At the Stillinger-Weber (force field) level, Cd5ZnSSe5 in No. 156 shows a unit cell volume (Z = 1) of 314.7 Å³ and a volume per atom of 26.22 Å³.

At the DFT-PBEsol level, Zn3Au in No. 225 shows a conventional cell volume of 234.8 Å³ and a number of atoms in the cell of 16.

At the DFT-PBE level, SnCSi10 in No. 8 shows a volume of the unit cell (Z = 2) of 469.1 Å³ and a volume per atom of 19.55 Å³.

According to DFT-r2SCAN, BaAu4Sn in Cmcm has a unit-cell volume (Z = 4) of 610.8 Å³.

According to r²SCAN+U, Zn4Cr3P8O28Te in No. 1 has a volume of the unit cell of 527.6 Å³ and a number of atoms in the cell of 44.

According to DFT-r2SCAN, NaTmF4 in No. 31 has a volume of the unit cell (12 atoms) of 144.0 Å³.

At the DFT-r2SCAN level, KBi4F13 in No. 82 shows a volume of the conventional unit cell of 519.1 Å³ and a number of formula units Z of 2.

At the DFT-r2SCAN level, AlTcN2 in No. 5 shows a unit cell volume (Z = 4) of 179.8 Å³.

According to SG4, Hf2TiN3 in No. 71 has a conventional cell volume (Z = 2) of 128.8 Å³.

According to TM, Li2MgCl4 in No. 65 has a volume of the conventional unit cell (Z = 2) of 261.6 Å³.

At the PET-OMAD-S (machine-learned potential) level, La5ScSb6 in No. 12 shows a cell volume of 776.2 Å³ and a number of atoms in the cell of 24.

At the DFT-PBEsol level, RuRhAl in No. 156 shows a unit-cell volume of 40.60 Å³ and a number of atoms in the cell of 3.

According to r²SCAN+rVV10, AgSbSe3 in No. 12 has a volume of the conventional unit cell (Z = 4) of 534.2 Å³.

At the DFT-r2SCAN level, InAsO3 in No. 62 shows a volume of the conventional unit cell (20 atoms) of 250.6 Å³ and a volume per atom of 12.53 Å³.

According to PET-OMAD-S (machine-learned potential), LiAg3Br4 in No. 221 has a cell volume V (Z = 1) of 180.0 Å³.

According to DFT-PBEsol, CsO in No. 71 has a unit cell volume of 203.1 Å³ and a number of atoms in the cell of 8.